Simulation summary

formula & symmetry & theory & result \\
\hline
CsAg$_2$SnCl$_8$ & P$\bar{1}$ & r2SCAN+rVV10 & energy above hull (E$_{hull}$) 51 meV atom⁻¹; cohesive energy E$_c$ 2.93 eV atom⁻¹; mass density 3.71 g/cc; ΔE$_f$ with SOC -1.168 eV atom⁻¹ \\
Hf3Zr5N8 & R-3m & r²SCAN & electronic DOS in a window of about ±0.4 eV centered on the Fermi energy 0.299 states/eV per atom \\
C$_3$H$_{19}$NNa$_2$O$_{12}$P$_2$ & P$\bar{1}$ & r2SCAN+rVV10 & formation enthalpy -1.14 eV atom⁻¹ \\
Li$_2$MgPuO$_4$ & I$\bar{4}$m2 & r²SCAN & cell volume per atom 10.9 Å^3/atom \\